Simulation summary

| Crystal | Space group | Theory | Vibrational entropy (50 K) [J/(mol K)] | Vibrational entropy (100 K) [J/(mol K)] | Vibrational entropy (200 K) [J/(mol K)] | Vibrational entropy (298 K) [J/(mol K)] | Vibrational entropy (600 K) [J/(mol K)] | Vibrational entropy (1000 K) [J/(mol K)] | experimental value |
|---|---|---|---|---|---|---|---|---|---|
| sodium aurate (NaAuO2) | Cmcm | r²SCAN | 12.8 | 34.8 | 73.6 | 103.6 | 165.2 | 214.4 | - |
| yttrium zirconate (Y2Zr2O7) | Fd-3m | r²SCAN | 19 | 66 | 162 | 241 | 409 | 543 | - |
| cadmium silicon phosphide (CdSiP2) | I-42d | r²SCAN | 12.0 | 33.6 | 74.0 | 105.2 | 169.2 | 218.8 | standard entropy 122.2 J/(mol K) |
| rubidium hexafluorosilicate (Rb2SiF6) | Fm-3m | r²SCAN | 38.7 | 95.4 | 181.8 | 247.5 | 385.2 | 495.0 | - |
| ThP2S6 | P4_2/m | r2SCAN+rVV10 | 34.2 | 87.3 | 180.9 | 252.0 | 394.2 | 505.8 | - |
| Sr2P7Br | P2_13 | r²SCAN | 53 | 123 | 236 | 318 | 481 | 605 | - |
| NaNpO2(CO3) | Pmn21 | r²SCAN | 20.8 | 59.2 | 127.2 | 178.4 | 288.8 | 381.6 | - |
| InAl3(BO3)4 | R32 | r²SCAN | 6 | 36 | 130 | 228 | 476 | 700 | - |
| mercury tetrathiocyanatocobaltate (HgCo(SCN)4) | I-4 | r²SCAN | 71 | 154 | 286 | 382 | 580 | 741 | - |
| CuUO4 | P21/c | r²SCAN | 10.8 | 37.8 | 91.8 | 136.2 | 228.0 | 301.8 | - |
| Cs3Fe2S4 | Pnma | r2SCAN+rVV10 | 66.6 | 149.4 | 270.0 | 351.0 | 502.2 | 616.5 | - |
| Ba4TiSb4 | P42/nmc | r2SCAN+rVV10 | 88.2 | 199.8 | 339.3 | 425.7 | 580.5 | 694.8 | - |